First-principles data

| crystal | theory | result |
|---|---|---|
| Ba3SiO5(001)/monoclinic HfZrO4(001) [ferroelectric hafnia (100)] junction | r2SCAN+rVV10 with HSE06 band edges | valence offset (film less substrate) 1.96 eV; conduction offset (film less substrate) 1.18 eV |
| ZnGa2O4(111)/MgB7(001) junction, fit 2 | r2SCAN+rVV10 with HSE06 band edges | valence offset (film less substrate) -3.84 eV; conduction offset (film less substrate) -1.57 eV |
| I-4 InPS4(100) on P-4m2 CdZnTe2(001) [zincblende (100)] | r2SCAN+rVV10 with HSE06 band edges | valence offset (film less substrate) -2.38 eV; conduction offset (film less substrate) -0.44 eV |
| GaSb(110)/CaCN2(01-12) junction | r2SCAN+rVV10 with HSE06 band edges | valence offset (film less substrate) 1.50 eV; conduction offset (film less substrate) -2.74 eV |
| ZnSb(001)/6H SiC(10-10) junction | r2SCAN+rVV10 with HSE06 band edges | valence offset (film less substrate) 1.11 eV; conduction offset (film less substrate) -1.14 eV |
| Pa-3 RuTe2(100) on I-42m Cu2HgSiTe4(001) | r2SCAN+rVV10 with HSE06 band edges | valence offset (film less substrate) -0.42 eV; conduction offset (film less substrate) -0.41 eV |
| Sr3P2O8(0001)/ZnO(10-10) junction | r2SCAN+rVV10 with HSE06 band edges | valence offset (film less substrate) -0.407 eV; conduction offset (film less substrate) 4.61 eV |
| I23 Bi12SiO20(100) on I4/mmm Sr4As2O(001) | r2SCAN+rVV10 with HSE06 band edges | valence offset (film less substrate) -2.73 eV |
| Ga2Se3(010)/ScNiSb(110) junction, fit 2 | r2SCAN+rVV10 with HSE06 band edges | valence offset (film less substrate) -1.02 eV; conduction offset (film less substrate) 0.679 eV |
| SiO2(100) (I-42d)/cubic HfO2(110) junction | r2SCAN+rVV10 with HSE06 band edges | valence offset (film less substrate) -0.660 eV; conduction offset (film less substrate) 1.74 eV |
| BaSrTi2O6(110) [perovskite (100)]/XeF2(101) junction | r2SCAN+rVV10 with HSE06 band edges | valence offset (film less substrate) 2.09 eV; conduction offset (film less substrate) 1.52 eV |
| P42/nmc HfO2(001) on P42/mnm MnF2(100) | r2SCAN+rVV10 with HSE06 band edges | valence offset (film less substrate) -0.45 eV; conduction offset (film less substrate) 1.04 eV |